DFT results

UCu₂Ba₂S₅ [No. 12] (at 300 K) was studied in r²SCAN, where its lattice thermal conductivity within one 100 nm grain (a) equals 1.2 W/(m K), its lattice thermal conductivity within one 100 nm grain (b) equals 2.3 W/(m K) and its lattice thermal conductivity within one 100 nm grain (c) equals 1.3 W/(m K).
MgNiO2 [R-3m] (at 300 K) was studied in r2SCAN+U, where its lattice thermal conductivity within one 100 nm grain (a) equals 17 W/(m K), its lattice thermal conductivity within one 100 nm grain (b) equals 17 W/(m K) and its lattice thermal conductivity within one 100 nm grain (c) equals 11 W/(m K).
Within r²SCAN, SrPtTeO$_{6}$ [#149] (at 300 K) is found to have a lattice thermal conductivity within one 100 nm grain (a) of 8.3 W/(m K), a lattice thermal conductivity within one 100 nm grain (b) of 8.3 W/(m K) and a lattice thermal conductivity within one 100 nm grain (c) of 2.8 W/(m K).
Within r²SCAN, CaSF [#64] (at 600 K) is found to have a lattice thermal conductivity within one 100 nm grain (a) of 1.3 W/(m K), a lattice thermal conductivity within one 100 nm grain (b) of 2.1 W/(m K) and a lattice thermal conductivity within one 100 nm grain (c) of 2.0 W/(m K).